PBEsol+D3 gives Cu2SiS3 in Cmc21 a unit cell volume of 404.4 Å³ and a number of atoms in the cell of 24. rVV10 gives rocksalt SnTe a unit cell volume of 270.2 Å³ and a number of formula units Z of 4.